Computed values

We ran r2SCAN meta-GGA on double perovskite La2MgTiO6 and found that its unit cell volume (Z = 2) is 244.4 Å³. We ran DFT (PBE) on ScNbSe3 (scandium niobium selenide) [R-3] and found that its volume of the unit cell (hexagonal axes) is 673.8 Å³ and its number of formula units Z is 6.